First-principles data

BaHfPt (P4/nmm)
functional: r2SCAN
ε′(633 nm): -0.13
imaginary part of the dielectric constant at a wavelength of 633 nm: 14

Hf3SiO8 (I-42m)
functional: HSE06
optical permittivity ε_opt: 4.13
real part of the refractive index: 2.03
birefringence magnitude: 0.052
sub-bandgap reflectance: 0.116
electronic polarizability αe: 15.5 Å³ per formula unit

trigonal B₂NP (P3m1), (101̄0) in-plane biaxial strain of +3%
functional: PET-OMAD-S (machine-learned potential)
minimum optical phonon frequency ω_min at the Γ point (imaginary modes negative): 260.5 cm-1

Si₃₃.₃₃O₆₆.₆₇ glass, carbon on the oxygen site, average over sites
functional: r2SCAN
remark: the same calculation in HSE06 failed its lab check; a learned potential made the glass
(2+/+) thermodynamic transition level above the valence band edge: 0.27 eV
(+/0) thermodynamic transition level above the valence band edge: 1.51 eV
(0/-) thermodynamic transition level above the valence band edge: 4.26 eV
(-/2-) thermodynamic transition level above the valence band edge: 5.78 eV

monoclinic Sr₂Bi₂O₂Te₃ (C2/m)
functional: r2SCAN+rVV10
specific heat cv at 298 K: 0.208 kJ/(kg K)

tetragonal Mn₂Rh₉Zn (P4/mmm)
functional: r2SCAN
bare plasma frequency ωpl: 4.02 eV
√⟨v_F²⟩: 2.86 ×10⁵ m/s
product of electrical resistivity ρ and carrier mean free path λ: 9.71 ×10⁻¹⁶ Ω m²
lowest Drude plasma frequency: 3.93 eV
maximum plasma frequency: 4.07 eV
ρ0λ along the best axis: 9.43 ×10⁻¹⁶ Ω m²

monoclinic ZrO2 (P21/c), Ga on Zr's site next to La on Zr's site
functional: r2SCAN
remark: the host may rearrange around Ga_Zr–La_Zr(0)
(0/2-) thermodynamic transition level above the valence band edge: 0.84 eV

CdHg2Zn2Te5 (R3m)
functional: PBEsol
minimum optical phonon frequency ω_min at the Γ point (imaginary modes negative): 18.26 cm-1

PdCu2Au (Fm-3m)
functional: r2SCAN
electronic density of states at the Fermi level N(EF): 0.28 per eV per atom

monoclinic NpO₃F₂ (C2/m)
functional: r2SCAN+rVV10
mean atomic volume: 16.5 Å3/atom

monoclinic Ag₂TcF₈ (C2/m)
functional: r2SCAN+rVV10
theoretical band gap Eg: 0.00 eV

monoclinic BaGa₂SnSe₆ (C2/c)
functional: r2SCAN+rVV10
mean Bader charge on barium atoms: 1.49 e
mean Bader charge on gallium atoms: 1.09 e
mean Bader charge on tin atoms: 1.27 e
mean Bader charge on selenium atoms: -0.82 e